SnSiS$_2$Te$_2$ in P2$_1$ | LAK (remark: doubtful: it includes the strain energy of another functional's geometry) | energy of formation: -0.3 eV/atom
MgMoF$_6$ in R$\bar{3}$ | r2SCAN+U | energy of formation: -3.2 eV/atom